Simulation summary

compound & space group & theory & unit cell volume (hexagonal axes) [Å³] & number of atoms in the cell & volume per atom [Å³] \\
\hline
CaCNBi & R3m & PET-OMat-S (machine-learned potential) & 289.6 & 12 & 24.13 \\